Simulation summary

tantalum tetrafluoride (space group I4/mmm), -1% (001) biaxial strain
functional: HSE06+D3(BJ)
frequency of the lowest Γ-point optical mode (negative values denote imaginary frequencies): 93.32 cm^-1

RbSrH2F (space group P4/mmm), keeping the RbCaH2F lattice
functional: LDA
frequency of the lowest Γ-point optical mode (negative values denote imaginary frequencies): -362.8 cm^-1

Ag2HgGeTe4 (space group I-4), -1.5% (001) biaxial strain
functional: MACE-MPA-0 (machine-learned potential)
frequency of the lowest Γ-point optical mode (negative values denote imaginary frequencies): 26.97 cm^-1

MgIn2ZrN4 (space group I-42m)
functional: r²SCAN
frequency of the lowest Γ-point optical mode (negative values denote imaginary frequencies): 133.8 cm^-1
mean high-frequency relative permittivity: 6.098
n_∞ (orientational average): 2.469
signed birefringence (n_ε − n_ω): 0.033

zhangpeishanite (BaFCl), +2.4% shear, axes [001] and [110]
functional: HSE12s
frequency of the lowest Γ-point optical mode (negative values denote imaginary frequencies): 81.63 cm^-1

HfAuCuZn (space group F-43m)
functional: PET-OMat-S (machine-learned potential)
frequency of the lowest Γ-point optical mode (negative values denote imaginary frequencies): 102.0 cm^-1

In2GaPSb2 (space group I-4m2)
functional: PET-OMAD-S (machine-learned potential)
frequency of the lowest Γ-point optical mode (negative values denote imaginary frequencies): 44.88 cm^-1

marcasite-type iridium pernitride
functional: SevenNet-l3i5 (machine-learned potential)
frequency of the lowest Γ-point optical mode (negative values denote imaginary frequencies): 111.2 cm^-1

LaGe2TaO8 (space group I-4m2)
functional: r²SCAN
frequency of the lowest Γ-point optical mode (negative values denote imaginary frequencies): 66.39 cm^-1
isotropic average of the lattice thermal conductivity tensor at room temperature: 3.703 W m-1 K-1
κ_ph(300 K) perpendicular to the c axis: 3.539 W m-1 K-1
isotopically pure lattice thermal conductivity κ_pure at room temperature, averaged over x, y and z: 3.710 W m-1 K-1

boron monoselenide (space group R-3m), +1.6% (0001) biaxial strain
functional: rev-vdW-DF2
frequency of the lowest Γ-point optical mode (negative values denote imaginary frequencies): 125.4 cm^-1
isotropic average of the lattice thermal conductivity tensor at room temperature: 60.55 W m-1 K-1
κ_ph(300 K) perpendicular to the c axis: 89.26 W m-1 K-1
isotopically pure lattice thermal conductivity κ_pure at room temperature, averaged over x, y and z: 121.8 W m-1 K-1

BaPtIn5 (space group P4/mmm)
functional: MACE-MPA-0 (machine-learned potential)
frequency of the lowest Γ-point optical mode (negative values denote imaginary frequencies): 39.63 cm^-1

MgCd2HgSe4 (space group P3m1)
functional: PET-MAD-S 1.6+D3(BJ) (machine-learned potential)
frequency of the lowest Γ-point optical mode (negative values denote imaginary frequencies): 25.46 cm^-1
isotropic average of the lattice thermal conductivity tensor at room temperature: 1.604 W m-1 K-1
κ_ph(300 K) perpendicular to the c axis: 1.993 W m-1 K-1
c-axis component of the lattice thermal conductivity tensor at room temperature: 0.827 W m-1 K-1
isotopically pure lattice thermal conductivity κ_pure at room temperature, averaged over x, y and z: 1.647 W m-1 K-1

cotunnite hafnium oxide
functional: PBEsol
frequency of the lowest Γ-point optical mode (negative values denote imaginary frequencies): 83.17 cm^-1

cadmium orthosilicate (space group I-42d)
functional: PBEsol
frequency of the lowest Γ-point optical mode (negative values denote imaginary frequencies): 67.51 cm^-1
isotropic average of the lattice thermal conductivity tensor at room temperature: 2.164 W m-1 K-1
κ_ph(300 K) perpendicular to the c axis: 2.047 W m-1 K-1
c-axis component of the lattice thermal conductivity tensor at room temperature: 2.398 W m-1 K-1
isotopically pure lattice thermal conductivity κ_pure at room temperature, averaged over x, y and z: 2.173 W m-1 K-1

Pb4CdSTe4 (space group R-3m)
functional: CHGNet 0.3.0 (machine-learned potential)
frequency of the lowest Γ-point optical mode (negative values denote imaginary frequencies): 13.63 cm^-1

diplatinum silicide (space group Immm), keeping the Cu2Si lattice
functional: PET-OMAD-S (machine-learned potential)
frequency of the lowest Γ-point optical mode (negative values denote imaginary frequencies): 151.7 cm^-1

ordered Al0.2Ga0.8As (space group R3m)
functional: r²SCAN
frequency of the lowest Γ-point optical mode (negative values denote imaginary frequencies): 46.36 cm^-1

AlB2-type scandium diboride (space group P6/mmm)
functional: rVV10
frequency of the lowest Γ-point optical mode (negative values denote imaginary frequencies): 408.5 cm^-1

Sn4SiGe3 (space group R3m)
functional: HSE06
frequency of the lowest Γ-point optical mode (negative values denote imaginary frequencies): 34.42 cm^-1

NbWS3Se (space group P3m1)
functional: HSE06+D3(BJ)
frequency of the lowest Γ-point optical mode (negative values denote imaginary frequencies): 33.30 cm^-1

Be2Zn3CdSe2Te4 (space group C2), [100] axis strained uniaxially by -1%
functional: PBEsol
frequency of the lowest Γ-point optical mode (negative values denote imaginary frequencies): 43.39 cm^-1

CoNiIn2 (space group P4/mmm)
functional: PET-OMat-S (machine-learned potential)
frequency of the lowest Γ-point optical mode (negative values denote imaginary frequencies): 106.0 cm^-1